When MnIrCo$_{4}$ intermetallic (No. 216) is calculated with hybrid DFT (HSE06), the largest spin moment on one atom is 4.081 μB. We ran hybrid DFT (HSE06) on Li$_{2}$PdS$_{2}$O$_{8}$ (No. 2) and found that its calculated band gap is 3.67 eV.